{"formula": "FMgMn5O7", "sg": "R3m", "xc": "r2SCAN meta-GGA", "remark": "other calculations of this phase find no net moment", "magnetic moment [μB per formula unit]": 12.00}
{"formula": "Ba2RuO6", "sg": "Fm-3m", "xc": "DFT (PBE)", "magnetic moment [μB per formula unit]": 0.00}
{"formula": "Br3FNp", "sg": "Ima2", "xc": "r2SCAN+rVV10", "magnetic moment [μB per formula unit]": 3.0}
{"formula": "Ba3PdSe5", "sg": "P21/m", "xc": "r2SCAN+rVV10", "magnetic moment [μB per formula unit]": 0.00}
{"formula": "2H-CSi", "sg": "P63mc", "xc": "r2SCAN+rVV10", "magnetic moment [μB per formula unit]": 0.00}
{"formula": "Cu2O4W", "sg": "P-1", "xc": "r2SCAN meta-GGA", "magnetic moment [μB per formula unit]": 0.00}
{"formula": "BaO6Pd2Sr3", "sg": "Pmm2", "xc": "r2SCAN meta-GGA", "magnetic moment [μB per formula unit]": 0.00}
{"formula": "Li4O4Zr", "sg": "Cmcm", "xc": "r2SCAN+rVV10", "magnetic moment [μB per formula unit]": 0.00}
{"formula": "C2WY", "sg": "Pnma", "xc": "r2SCAN meta-GGA", "magnetic moment [μB per formula unit]": 0.00}
{"formula": "NiO4Sb2", "sg": "P42/mbc", "xc": "r2SCANh", "remark": "not the ground state", "magnetic moment [μB per formula unit]": 2.00}
{"formula": "Bi2(SeO3)3", "sg": "Pnma", "xc": "r2SCAN meta-GGA", "magnetic moment [μB per formula unit]": 0.00}
{"formula": "CoFe3Mn", "sg": "Imm2", "xc": "HSEsol", "remark": "doubtful: the result may owe much to the strain of another method's geometry; another spin order may be lower", "magnetic moment [μB per formula unit]": 13.70}
{"formula": "IScTe", "sg": "Pmmn", "xc": "r2SCAN+D4", "magnetic moment [μB per formula unit]": 0.00}
{"formula": "MgMn2Rh3", "sg": "P4/mmm", "xc": "r2SCAN+SOC", "remark": "other calculations of this phase find no net moment", "magnetic moment [μB per formula unit]": 8.13}
{"formula": "AsCrFMn", "sg": "R-3m", "xc": "r2SCAN+rVV10", "magnetic moment [μB per formula unit]": 0.00}
{"formula": "O12Tl6U", "sg": "R-3", "xc": "r2SCAN meta-GGA", "magnetic moment [μB per formula unit]": 0.00}